Calculated properties

## Fe4ReV (F-43m)
PET-OMat-S (machine-learned potential) results
conventional cell volume: 283.2 Å³
number of atoms in the cell: 24

## Fe3MoO6 (R3)
r2SCAN+U results
cell volume (hexagonal axes): 318.6 Å³
number of formula units Z: 3

## orthorhombic CoP
r2SCAN0 results
unit cell volume (8 atoms): 91.84 Å³

## Zn2HgBeTe4 (Pm)
GGA-PBEsol results
volume of the unit cell: 223.2 Å³
number of formula units Z: 1